First-principles data

Formula & Space group & Functional & Remark & Result \\
\hline
SrZnOTe & P6$_{3}$mc, no. 186 & HSE06+D3 & - & unit cell volume 179.3 Å³; number of formula units Z 2 \\
BaBi$_{2}$As & C2/m, no. 12 & MACE-MPA-0 (machine-learned potential) & - & volume of the unit cell 568.1 Å³; number of atoms in the cell 16 \\
YIn3O6 & R3 & DFT-LDA & - & cell volume (hexagonal axes) 384.9 Å³; number of formula units Z 3 \\
Ge$_{4}$SSe$_{2}$Te & Pm, no. 6 & rVV10 & - & unit-cell volume 409.9 Å³; number of atoms in the cell 16 \\
HfS & P6$_{3}$mc, no. 186 & MACE-MPA-0 (machine-learned potential) & - & cell volume V (4 atoms) 83.81 Å³ \\
Mg2ZnCd3O6 & Cm & DFT (PBEsol) & - & cell volume (Z = 2) 333.9 Å³; volume per atom 13.91 Å³ \\
CaNi$_{2}$Sb$_{2}$ & I4/mmm, no. 139 & DFT (PBEsol) & - & cell volume 198.0 Å³; number of formula units Z 2; volume per atom 19.80 Å³ \\
Hf5Se4 & I4/m & vdW-DF2 & - & unit-cell volume 413.0 Å³; number of atoms in the cell 18; volume per atom 22.94 Å³ \\
CsBaSb & Pnma, no. 62 & DFT (r2SCAN) & - & unit cell volume 583.7 Å³; number of formula units Z 4 \\
Cr$_{8}$AlIn & P$\bar{1}$, no. 2 & hybrid DFT (HSE06) & not the ground state; doubtful & unit cell volume 122.7 Å³; number of formula units Z 1 \\
W$_{2}$AlInO$_{8}$ & Cm, no. 8 & SOGGA & - & volume of the unit cell (24 atoms) 260.4 Å³ \\
Rb$_{3}$As$_{7}$ & Cm, no. 8 & HSEsol & - & unit cell volume (Z = 2) 712.6 Å³ \\
MgGaTlSe$_{2}$Te$_{2}$ & C2, no. 5 & DFT (r2SCAN) & - & cell volume V (Z = 2) 434.6 Å³ \\
Nb$_{2}$Mo$_{2}$CO$_{3}$ & P3m1, no. 156 & PET-MAD-S 1.6 (machine-learned potential) & - & volume of the conventional unit cell (Z = 1) 85.50 Å³ \\
BaP2O6 & C2/c & DFT (PBEsol) & - & volume of the unit cell 457.1 Å³; number of atoms in the cell 36 \\
Cs$_{5}$K$_{4}$As$_{3}$ & P$\bar{3}$m1, no. 164 & r²SCAN+rVV10 & - & volume of the conventional unit cell 442.3 Å³; number of atoms in the cell 12 \\
Y$_{2}$AuB$_{2}$ & Cmmm, no. 65 & DFT (r2SCAN) & - & unit cell volume (Z = 2) 168.5 Å³ \\
C$_{4}$HN$_{5}$ & P2$_{1}$/c, no. 14 & r²SCAN+D3(BJ) & - & cell volume V 489.9 Å³; number of formula units Z 4; volume per atom 12.25 Å³ \\
MgY$_{2}$Te$_{4}$ & C2/m, no. 12 & DFT (PBEsol) & - & volume of the conventional unit cell (14 atoms) 435.1 Å³; volume per atom 31.08 Å³ \\
Zn2Ge2As3P & C2 & DFT (PBE) & - & cell volume 362.7 Å³; number of formula units Z 2 \\
Ba$_{2}$Mg$_{4}$ZnGa$_{3}$ & P$\bar{4}$m2, no. 115 & DFT (r2SCAN) & - & unit cell volume (Z = 1) 261.9 Å³ \\
K$_{2}$AgVSe$_{4}$ & Fddd, no. 70 & r²SCAN+rVV10 & - & volume of the conventional unit cell 1792 Å³; number of atoms in the cell 64; volume per atom 28.00 Å³ \\
LaTiRh & P4/nmm, no. 129 & DFT (r2SCAN) & - & cell volume V 132.9 Å³; number of atoms in the cell 6 \\
ThGe$_{2}$O$_{6}$ & C2/m, no. 12 & hybrid DFT (HSE06) & - & conventional cell volume 221.2 Å³; number of atoms in the cell 18 \\